Calculated properties

When GeOSe (C2) is calculated with r2SCAN+rVV10, the unit cell volume (Z = 4) is 265.1 Å³.
We ran DFT (LDA) on HfSiO₄ (F4̄3m) and found that its unit cell volume is 543.1 Å³ and its number of atoms in the cell is 24.
We ran rVV10 on Bi4TeSe5 (Cm) and found that its conventional cell volume is 620.7 Å³ and its number of formula units Z is 2.
When Sc₂CuGa₈ (P4/mmm) is calculated with DFT-r2SCAN, the cell volume V is 184.0 Å³, the number of formula units Z is 1 and the volume per atom is 16.73 Å³.
We ran WC on Sr2Te3Se3 (Cm) and found that its conventional cell volume is 439.9 Å³ and its number of atoms in the cell is 16.
We ran rigid-ion Morse (force field) on Ba₂ZrSnO₆ (I4/m) and found that its conventional cell volume is 287.9 Å³ and its number of atoms in the cell is 20.
We ran r2SCAN+rVV10 on YAgTe₂ (P3m1) and found that its volume of the conventional unit cell is 125.3 Å³ and its number of formula units Z is 1.
When AgCuAl₄ (R3̄m) is calculated with PET-MAD-S 1.6 (machine-learned potential), the unit-cell volume (hexagonal axes) is 310.9 Å³, the number of atoms in the cell is 18 and the volume per atom is 17.27 Å³.
When Cu₃AsS₃Se (Cm) is calculated with DFT-r2SCAN, the cell volume is 302.0 Å³ and the number of formula units Z is 2.
When Cu₂Al₂O₅ (Pna2₁) is calculated with r2SCAN+U, the unit cell volume is 334.8 Å³, the number of formula units Z is 4 and the volume per atom is 9.300 Å³.
When NiRhIr₂ (I4̄m2) is calculated with DFT-r2SCAN, the volume of the conventional unit cell is 106.1 Å³, the number of atoms in the cell is 8 and the volume per atom is 13.26 Å³.
We ran DFT-PBEsol on NiB4 (R-3m) and found that its cell volume (hexagonal axes) is 108.0 Å³ and its number of atoms in the cell is 15.